Simulation summary

At the DFT (r2SCAN) level, cubic actinium arsenide (AcAs) (space group Fm-3m, No. 225) (temperature: 600, carriers: holes, doping: 19) shows a ratio of the maximum p-type power factor along the best axis to the worst-axis power factor at the same carrier concentration (AMSET, 600 K) of 1.0, a p-type zT_max at 600 K for an assumed κ_lat of 0.79, a deformation potential E_def of the valence band of 2.8 eV, an ε_inf specified in the AMSET settings of 13.4 and a DC dielectric constant specified in the AMSET settings of 39.4.